{"formula": "Si0.96875Sn0.03125/Si0.75Ge0.25 on Si0.75Ge0.25(110)", "xc": "HSE06+SOC", "conduction-band edge of Si0.75Ge0.25 above that of Si0.96875Sn0.03125 [eV]": 0.097, "valence-band edge of Si0.96875Sn0.03125 above that of Si0.75Ge0.25 [eV]": -0.092, "calculated Eg(Si0.96875Sn0.03125) [eV]": 1.030, "calculated Eg(Si0.75Ge0.25) [eV]": 1.035}
{"formula": "GaAs0.9375P0.0625/GaAs0.8125P0.1875 heterojunction (substrate: GaAs(001))", "xc": "HSE06+SOC", "conduction-band edge of GaAs0.8125P0.1875 above that of GaAs0.9375P0.0625 [eV]": 0.065, "valence-band edge of GaAs0.9375P0.0625 above that of GaAs0.8125P0.1875 [eV]": 0.040, "calculated Eg(GaAs0.9375P0.0625) [eV]": 1.354, "calculated Eg(GaAs0.8125P0.1875) [eV]": 1.459}
{"formula": "In0.5625Al0.1875Ga0.25P/GaAs0.875P0.125 heterojunction (substrate: GaAs(110))", "xc": "HSE06+SOC", "conduction-band edge of GaAs0.875P0.125 above that of In0.5625Al0.1875Ga0.25P [eV]": -0.197, "valence-band edge of In0.5625Al0.1875Ga0.25P above that of GaAs0.875P0.125 [eV]": -0.502, "calculated Eg(In0.5625Al0.1875Ga0.25P) [eV]": 2.085, "calculated Eg(GaAs0.875P0.125) [eV]": 1.387}
{"formula": "In0.5625Ga0.4375As/In0.1875Al0.8125As0.5625Sb0.4375 heterojunction (substrate: In0.625Al0.375As(001))", "xc": "HSE06+SOC", "conduction-band edge of In0.1875Al0.8125As0.5625Sb0.4375 above that of In0.5625Ga0.4375As [eV]": 0.986, "valence-band edge of In0.5625Ga0.4375As above that of In0.1875Al0.8125As0.5625Sb0.4375 [eV]": 0.0282, "calculated Eg(In0.5625Ga0.4375As) [eV]": 0.540, "calculated Eg(In0.1875Al0.8125As0.5625Sb0.4375) [eV]": 1.55}
{"formula": "In0.6875Ga0.3125As/In0.125Ga0.875As0.6875Sb0.3125 heterojunction (substrate: InP(001))", "xc": "HSE06+SOC", "conduction-band edge of In0.125Ga0.875As0.6875Sb0.3125 above that of In0.6875Ga0.3125As [eV]": 0.368, "valence-band edge of In0.6875Ga0.3125As above that of In0.125Ga0.875As0.6875Sb0.3125 [eV]": -0.254, "calculated Eg(In0.6875Ga0.3125As) [eV]": 0.477, "calculated Eg(In0.125Ga0.875As0.6875Sb0.3125) [eV]": 0.592}
{"formula": "In0.625Ga0.375Sb/InSb heterojunction (substrate: InSb(001))", "xc": "HSE06+SOC", "remark": "a layer has next to no gap", "conduction-band edge of InSb above that of In0.625Ga0.375Sb [eV]": 0.107, "valence-band edge of In0.625Ga0.375Sb above that of InSb [eV]": 0.105, "calculated Eg(In0.625Ga0.375Sb) [eV]": -0.135, "calculated Eg(InSb) [eV]": 0.077}
{"formula": "Al0.125Ga0.875As0.9375P0.0625/AlAs heterojunction (substrate: GaAs(001))", "xc": "HSE06+SOC", "conduction-band edge of AlAs above that of Al0.125Ga0.875As0.9375P0.0625 [eV]": -0.0116, "valence-band edge of Al0.125Ga0.875As0.9375P0.0625 above that of AlAs [eV]": 0.492, "calculated Eg(Al0.125Ga0.875As0.9375P0.0625) [eV]": 1.49, "calculated Eg(AlAs) [eV]": 1.97}
{"formula": "Hg0.5625Zn0.4375S0.9375Te0.0625/ZnSe heterojunction (substrate: GaAs(001))", "xc": "HSE06+SOC", "conduction-band edge of ZnSe above that of Hg0.5625Zn0.4375S0.9375Te0.0625 [eV]": 1.184, "valence-band edge of Hg0.5625Zn0.4375S0.9375Te0.0625 above that of ZnSe [eV]": -0.077, "calculated Eg(Hg0.5625Zn0.4375S0.9375Te0.0625) [eV]": 1.211, "calculated Eg(ZnSe) [eV]": 2.318}
{"formula": "Si0.03125Ge0.96875/Si0.28125Ge0.65625Sn0.0625 heterojunction (substrate: Si0.375Ge0.625(001))", "xc": "HSE06+SOC", "conduction-band edge of Si0.28125Ge0.65625Sn0.0625 above that of Si0.03125Ge0.96875 [eV]": -0.0952, "valence-band edge of Si0.03125Ge0.96875 above that of Si0.28125Ge0.65625Sn0.0625 [eV]": 0.114, "calculated Eg(Si0.03125Ge0.96875) [eV]": 0.729, "calculated Eg(Si0.28125Ge0.65625Sn0.0625) [eV]": 0.748}
{"formula": "Al0.25Ga0.75N/GaN heterojunction (substrate: GaN(10−10))", "xc": "HSE06+SOC", "conduction-band edge of GaN above that of Al0.25Ga0.75N [eV]": -0.240, "calculated Eg(Al0.25Ga0.75N) [eV]": 3.620, "calculated Eg(GaN) [eV]": 3.222, "observed": "the interface of GaN with Al0.25Ga0.75N: conduction band offset = 0.36 eV (in size)"}
{"formula": "InAs0.375P0.625/In0.8125Al0.1875As heterojunction (substrate: InP(001))", "xc": "HSE06+SOC", "conduction-band edge of In0.8125Al0.1875As above that of InAs0.375P0.625 [eV]": -0.026, "valence-band edge of InAs0.375P0.625 above that of In0.8125Al0.1875As [eV]": -0.178, "calculated Eg(InAs0.375P0.625) [eV]": 0.956, "calculated Eg(In0.8125Al0.1875As) [eV]": 0.751}
{"formula": "β-Al0.5In0.5GaO3/β-Al1.5In0.5O3 heterojunction (substrate: β-Al0.5In0.5GaO3(−201))", "xc": "a dielectric-dependent hybrid+SOC", "conduction-band edge of β-Al1.5In0.5O3 above that of β-Al0.5In0.5GaO3 [eV]": 0.802, "calculated Eg(β-Al0.5In0.5GaO3) [eV]": 4.688, "calculated Eg(β-Al1.5In0.5O3) [eV]": 5.996}